First-principles data

tin ditelluride [P3̄m1]
functional: DFT-r2SCAN
density: 6.02 g/cm³
cohesive energy: 2.73 eV/atom
states at Fermi level: 0.295 per eV per atom

hcp cadmium, P = 1 GPa
functional: DFT-r2SCAN
lowest optical phonon at the zone centre (negative if imaginary): 38.85 cm⁻¹